Computed values

CaMg14Zr (space group P-6m2) by r2SCAN -> reflectance at 450 nm 78 %, reflectance at 550 nm 78 %, reflectance at 633 nm 78 %, reflectance at 650 nm 77 %
In3GaSe4 (space group P3m1), -0.8% uniaxial strain along [11-20] by PET-OMat-S+D3(BJ) (machine-learned potential) -> E_strain 0.326 meV per atom, uniaxial tensile stress (negative in compression) -0.479 GPa
α-O5V2, carbon dopant on an oxygen site (C_O), 2a site at (0.25, 0.25, 0.01) by r2SCAN+rVV10 with HSE06 band edges (remark: further charges may be stable) -> spectral width of the emission at T = 300 K (h⁺ capture, initial q = +3) 0.46 eV
ordered Hf0.5Ti0.5Mo2 (space group F-43m) by r2SCAN -> reflectance at 450 nm 59 %, reflectance at 550 nm 64 %, reflectance at 633 nm 64 %, reflectance at 650 nm 64 %
amorphous Ta72Si21Ti7 oxide by r2SCAN+rVV10 (remark: a learned potential made the glass; this method failed its lab check; its conductivities tend to be low) -> Allen–Feldman thermal conductivity κ_AF at T = 100 K 0.334 W m-1 K-1, Allen–Feldman thermal conductivity κ_AF at T = 150 K 0.441 W m-1 K-1, Allen–Feldman thermal conductivity κ_AF at T = 200 K 0.518 W m-1 K-1, Allen–Feldman thermal conductivity κ_AF at T = 250 K 0.575 W m-1 K-1, Allen–Feldman thermal conductivity κ_AF at T = 400 K 0.679 W m-1 K-1, Allen–Feldman thermal conductivity κ_AF at T = 500 K 0.716 W m-1 K-1
Hg2ZnSe3 (space group Cc) by HSE06+SOC -> intrinsic thermopower along the third most conductive direction at 300 K -668 μV K⁻¹, intrinsic thermopower along the third most conductive direction at 600 K -322 μV K⁻¹, intrinsic thermopower along the third most conductive direction at 900 K -210 μV K⁻¹
MnOSeSr (space group P21/m) by r2SCAN -> root-mean-square displacement of Sr along one axis at 0 K 0.045 Å, root-mean-square displacement of Mn along one axis at 0 K 0.049 Å, root-mean-square displacement of O along one axis at 0 K 0.061 Å, root-mean-square displacement of Se along one axis at 0 K 0.047 Å
CMg2 (space group Fm-3m) by HSE06 -> volume 13 Å³/atom
FeH6MgRb2 (space group P-3m1), (11-20) surface plane, thickness t = 11.9 Å by r2SCAN -> surface ionization energy 2.5 eV
CaIn2Rh2 (space group P4/mbm), (100) surface plane, a half-occupied layer of Ca termination above RhIn by r2SCAN -> scalar surface stress ½ Tr f (positive if tensile) 1.3 N/m
ScSe3Si (space group R-3) by r2SCAN+rVV10 -> B/G 1.59, P-wave velocity V_P 3.75 km/s, transverse elastic wave velocity v_t 2.19 km/s, mean sound speed 2.43 km/s, Debye temperature 250 K, minimum lattice thermal conductivity 0.54 W m-1 K-1
As4Ga4InP (space group R3m), biaxially strained by +1.5% in the (0001) plane by r2SCAN -> volume 24 Å³/atom
Mg4MnN4 (space group P-1) by r2SCAN -> m*_DOS (electrons) 3.2 m_e, effective DOS N_c (T = 300 K) 1.4e+20 cm^-3, energy of the next same-spin conduction band above the lowest conduction band 0.23 eV, m_h* 1.6 m_e, hole DOS mass m_dh 4.0 m_e, effective density of states in the valence band at 300 K 2e+20 cm^-3
FeMg30NiO32 (space group P4/mmm) by r2SCAN+U -> shortest Mg–O bond length 2.05 Å, shortest Fe–O bond length 2.10 Å, shortest Ni–O bond length 2.11 Å
GdNiIn2 (space group Cmcm) by r2SCAN -> ω_p 3.68 eV, rms band velocity at the Fermi level 5.03 ×10⁵ m/s, λ × ρ_0 19.5 ×10⁻¹⁶ Ω m², lowest plasma frequency ω_p 3.50 eV, ħω_p (max) 3.97 eV, figure of merit ρλ along the optimal transport axis 17.2 ×10⁻¹⁶ Ω m²
I6MnRbTl2 (space group P1) by r2SCAN+U+rVV10 -> net spin moment 0.4 μ_B/atom
Cs4Pt2S2SeTe (space group Cm), at 6 GPa by r2SCAN -> longest Se–X distance (X = first-shell neighbor) 2.470 Å, relative volume change -13.78 %
melilite-type Ge2OS6Sr2Zn by r2SCAN (remark: without LO-TO splitting) -> highest optical phonon frequency at Γ 686 cm^-1
B2DyRh3 (space group P6/mmm) by r2SCAN -> imaginary dielectric function ε_2 (interband only) at 0.5 eV 41, imaginary dielectric function ε_2 (interband only) at 0.75 eV 40, imaginary dielectric function ε_2 (interband only) at 1 eV 27, imaginary dielectric function ε_2 (interband only) at 1.25 eV 26, imaginary dielectric function ε_2 (interband only) at 1.5 eV 27, imaginary dielectric function ε_2 (interband only) at 2 eV 15
SrLaAgTe3 (space group C2/m) by r2SCAN+rVV10 -> principal EFG component V_zz at the Ag site 2.80 ×10²¹ V/m², quadrupole asymmetry parameter for silver 0.64, principal EFG component V_zz at the Sr site -3.26 ×10²¹ V/m², quadrupole asymmetry parameter for strontium 0.16, absolute value of eQV_zz/h at the strontium nucleus 24.1 MHz, Sr NQR frequency ν_NQR (highest line) 4.00 MHz
Cmcm NbB(010) on P63mc AlN(10-10) by r2SCAN+rVV10 with HSE06 band edges (remark: this method failed a lab check: a barrier's change between two metals on one substrate) -> electron Schottky barrier 2.05 eV, hole Schottky barrier 3.59 eV
X2-Y2SiO5 (space group C2/c), Si vacancy by r2SCAN with HSE06 band edges -> (+3/+2) level relative to the valence band maximum 0.51 eV, (+3/+2) level's depth below the conduction band minimum 6.00 eV, (+2/+1) level relative to the valence band maximum 1.29 eV, (+2/+1) level's depth below the conduction band minimum 5.22 eV, (+1/0) level relative to the valence band maximum 2.26 eV, (+1/0) level's depth below the conduction band minimum 4.25 eV
Ag3BaCa (space group Cmcm) by r2SCAN -> second-order elastic constant C44 17.9 GPa, second-order elastic constant C55 20.0 GPa, second-order elastic constant C66 16.4 GPa
Bi2InO5 (space group Pnma) by r2SCAN -> E_f -1.3 eV/atom